Computed values

Crystal; Space group; Functional; Vibrational entropy (50 K) [J/(mol K)]; Vibrational entropy (100 K) [J/(mol K)]; Vibrational entropy (200 K) [J/(mol K)]; Vibrational entropy (298 K) [J/(mol K)]; Vibrational entropy (600 K) [J/(mol K)]; Vibrational entropy (1000 K) [J/(mol K)]; experiment
calcium titanium oxide (Ca2Ti3O8); C2/m; DFT-r2SCAN; 12; 48; 143; 230; 422; 581; -
MgCl2·2H2O; C2/m; r2SCAN+rVV10; 14.4; 48.6; 116.1; 169.2; 279.9; 371.7; standard entropy 43 cal/(mol K) for MgCl2(H2O)2 (298 K)
B4 O8 Te1; C2/c; DFT-r2SCAN; 6; 25; 75; 131; 283; 426; -
Cu7Si; Fm-3m; DFT-r2SCAN; 17.6; 74.4; 178.4; 250.4; 384.8; 485.6; -
lanthanum oxyorthosilicate (La2SiO5); P2_1/c; DFT-r2SCAN; 13.6; 47.2; 113.6; 168.0; 284.8; 381.6; -
tantalum sulfide (Ta5S8); P6_3/mmc; DFT-r2SCAN; 23; 87; 221; 326; 537; 699; -
tantalum dioxide (TaO2); I4_1/a; DFT-r2SCAN; 3.6; 14.1; 37.8; 58.5; 103.2; 139.8; -
magnesium manganese fluoride (MgMn2F6); R-3; r2SCAN+U; 18.0; 60.3; 149.4; 220.5; 364.5; 476.1; -
gadolinium oxide (Gd7O12); R-3; DFT-r2SCAN; 44; 141; 331; 483; 787; 1022; -
aluminum bismuth antimonide (Al2BiSb); I-42d; r2SCAN+rVV10; 24.4; 55.6; 105.2; 140.4; 206.8; 257.2; -
As2 Mn1 O6; P-31m; r2SCAN+U; 5.4; 27.0; 81.9; 135.9; 262.8; 369.9; -
rubidium magnesium hydride (Rb3MgH5); I4/mcm; DFT-r2SCAN; 45.9; 102.6; 180.0; 237.6; 360.9; 465.3; -
MnAuSn; F-43m; DFT-r2SCAN; 18.3; 49.5; 93.9; 122.4; 174.0; 211.8; -
Au1 Sb1 Se1; Cm; r2SCAN+rVV10; 24.6; 57.9; 103.2; 132.0; 183.3; 221.4; -
ordered CdTe0.5Se0.5; P3m1; r2SCAN+rVV10; 20.2; 42.6; 73.0; 92.0; 126.2; 151.6; -
MnVF4; P21/c; r2SCAN+U; 9.6; 37.8; 97.2; 145.2; 241.2; 316.2; -